Calculated properties

Calculations on H_i in pre-perovskite TiPbO3 (in the growth that favours it most) with r2SCAN with HSE06 band edges (remark: further charges may be stable) yield a ΔE_f(q = +1) with the Fermi energy at the VBM of -1.43 eV and a ΔE_f(q = -1) with the Fermi energy at the VBM of 4.50 eV.

Calculations on triclinic Mn3Co3Sb2O16 (#1) with r2SCAN+U yield a conduction-band effective mass at 5° to the b direction of 23 m_0.